Calculated properties

PET-OMat-S (machine-learned potential) run on VZr3O (Pm-3m, #221) finished: unit cell volume = 89.87 Å³, number of atoms in the cell = 5
r2SCAN+rVV10 run on AuRbTe (P63/mmc, #194) finished: unit cell volume = 197.5 Å³, number of atoms in the cell = 6
r2SCAN+U run on MgNiMnF6 (P-31c) finished: unit cell volume (18 atoms) = 208.8 Å³
PBEsol+D4 run on Na3As (P63/mmc, #194) finished: unit cell volume = 195.0 Å³, number of atoms in the cell = 8
SOGGA run on LaTeF (P4/nmm, #129) finished: volume of the conventional unit cell (Z = 2) = 134.3 Å³, volume per atom = 22.39 Å³
hybrid DFT (HSE06) run on BiSr8Sb2AsBr4 (Pm, #6) finished: volume of the conventional unit cell = 586.9 Å³, number of formula units Z = 1, volume per atom = 36.68 Å³
DFT (PBEsol) run on Li3LaAs2 (P-3m1) finished: conventional cell volume = 111.9 Å³, number of formula units Z = 1
r2SCANh run on SrAgO2 (P4/mmm) finished: unit cell volume = 58.92 Å³, number of formula units Z = 1, volume per atom = 14.73 Å³
DFT (PBEsol) run on ordered Ge0.25Si0.75 (Pmma, #51) finished: volume of the unit cell (8 atoms) = 166.1 Å³
MACE-MPA-0 (machine-learned potential) run on BeCd2HgTe4 (I-42m) finished: volume of the unit cell = 525.4 Å³, number of atoms in the cell = 16
BLYP run on VAlO4 (F-43m, #216) finished: unit cell volume = 526.5 Å³, number of formula units Z = 4
DFT (PBEsol) run on Al3YC3 (P63/mmc, #194) finished: conventional cell volume (14 atoms) = 173.5 Å³, volume per atom = 12.39 Å³
DFT (r2SCAN) run on Ag2TeBr4I2 (I4/m, #87) finished: cell volume (Z = 2) = 638.2 Å³, volume per atom = 35.46 Å³
PBEsol+D3 run on GaInSb2 (P3m1, #156) finished: conventional cell volume = 125.9 Å³, number of formula units Z = 1
DFT (PBEsol) run on GaY6Sb2 (P-62m, #189) finished: volume of the conventional unit cell = 240.6 Å³, number of atoms in the cell = 9
TPSS run on W3Nb2Al (P4/mmm, #123) finished: unit-cell volume (Z = 1) = 98.06 Å³, volume per atom = 16.34 Å³
DFT-LDA run on ScInN2 (P3m1) finished: unit cell volume = 170.1 Å³, number of atoms in the cell = 12
DFT (r2SCAN) run on FeZrSbO6 (P312) finished: unit cell volume = 104.0 Å³, number of atoms in the cell = 9
GAM run on InCu4Fe (F-43m, #216) (remark: not the ground state) finished: unit-cell volume (Z = 4) = 348.3 Å³
DFT (r2SCAN) run on Al2V6C (Immm, #71) finished: unit-cell volume = 233.6 Å³, number of formula units Z = 2
r2SCAN+rVV10 run on Pb2SrSiCl2 (Immm, #71) finished: unit cell volume (12 atoms) = 369.8 Å³
SOGGA run on Ga3InSc2N6 (Pm, #6) finished: unit cell volume = 125.9 Å³, number of formula units Z = 1
DFT (PBEsol) run on Co4Rh (R-3m, #166) finished: cell volume (hexagonal axes) = 168.9 Å³, number of formula units Z = 3
DFT (PBEsol) run on Mg2Ge (P-62m, #189) finished: cell volume V (Z = 3) = 178.5 Å³, volume per atom = 19.84 Å³